Within DFT-r2SCAN, GaPd9Hf2 (space group P4/mmm) is found to have an interband ε2 (0.5 eV) of 32, an interband ε2 (0.75 eV) of 20, an interband ε2 (1 eV) of 17, an interband ε2 (1.25 eV) of 15, an interband ε2 (1.5 eV) of 21 and an interband ε2 (2 eV) of 36. Within rVV10, Mo2TiVTe8 (space group Pmm2) is found to have a lowest optical phonon at the zone centre (negative if imaginary) of 20.98 cm⁻¹. Within DFT-r2SCAN, NbVMn2 (space group Fm-3m) is found to have a volume of 14.3 Å³/atom. ReCsF6 (space group R-3) was studied in DFT-r2SCAN (remark: without LO-TO splitting), where its highest zone-center phonon equals 688 cm-1. A sheet of CuBiSeTe (space group R-3m) (1 layer) was studied in DFT (LDA), where its surface electron affinity equals 4.82 eV. Within DFT-r2SCAN, the (230) Ti2P surface (space group Pnnm) is found to have a surface energy of 2.29 J/m2. The oxygen-oxygen pair (O(N)–O(N)) in c-boron nitride was studied in DFT-HSE06, where its transition level above valence band (+2/0) equals 4.01 eV and its transition level below conduction band (+2/0) equals 1.78 eV. Within r2SCAN+rVV10, a tetragonal ZnSnAs2(100)/cubic Ge(100) heterostructure, coincidence cell 3 (remark: this method missed its lab check) is found to have a valence offset (film less substrate) of -0.25 eV and a conduction offset (film less substrate) of -0.34 eV. RhSi (space group Pnma) was studied in r2SCAN with spin–orbit coupling (remark: The undoped crystal's own electrons and holes change the coefficient by 10 μV/K or more up to 10²¹ per cm³ at 300 K, up to 10²¹ at 600 K and up to 10²¹ at 900 K, and the second set's often at heavier doping and lower temperature too. Those values, of which some even have their sign reversed, hang on the overlap, and on giving electrons and holes the same relaxation time. HSE06 gives these bands no gap), where its undoped Seebeck coefficient (a, 300 K) equals 8 μV/K, its undoped Seebeck coefficient (a, 600 K) equals 23 μV/K, its undoped Seebeck coefficient (a, 900 K) equals 29 μV/K, its undoped Seebeck coefficient (b, 300 K) equals -33 μV/K, its undoped Seebeck coefficient (b, 600 K) equals -45 μV/K and its undoped Seebeck coefficient (b, 900 K) equals -48 μV/K. Within HSE06 with spin–orbit coupling, In2Ag2Te3S (space group C2) is found to have a undoped conductivity over relaxation time (600 K) of 0.00031 ×10¹⁸ per Ω m s and a undoped conductivity over relaxation time (900 K) of 0.013 ×10¹⁸ per Ω m s. Within r2SCAN with spin–orbit coupling, AgTl2PSe4 (space group I-4) is found to have a r2SCAN gap with the coupling of 1.17 eV. 6H-zinc sulfide was studied in DFT-r2SCAN, where its band edge's slope at 300 K (valence edge at a fixed lattice) equals 0.16 meV/K, its band edge's zero point shift (valence edge at a fixed lattice) equals 53 meV and its band edge's shift at 300 K (valence edge at a fixed lattice) equals 86 meV.